First-principles data

Compound, Space group, Functional, Result
BaPbIn₂Br₆, #146, r2SCAN+rVV10, unit cell volume (hexagonal axes) 1047 Å³; number of atoms in the cell 30
FeCuCo₂Mn₂Ni₂, #99, DFT (r2SCAN), volume of the unit cell 93.05 Å³; number of atoms in the cell 8; volume per atom 11.63 Å³